DFT results

Ti2Ta2NbWCo2 [P-4m2], superlattice, 1/1 stacking
functional: HSE06
calculated electronic band gap: 0.00 eV

Co2Ni5Cu2 [C2/m]
functional: HSE06
calculated electronic band gap: 0.00 eV

BaAg2TiF8 [P2/m], +1.5% biaxial strain in the (100) plane
functional: B3PW91
calculated electronic band gap: 4.06 eV

Ti9In3O2 [C2/m]
functional: r²SCAN
calculated electronic band gap: 0.00 eV